Simulation summary

According to rMS-RPBEl, MgTlAsCl6 (P312) has a unit-cell volume (9 atoms) of 284.1 Å³.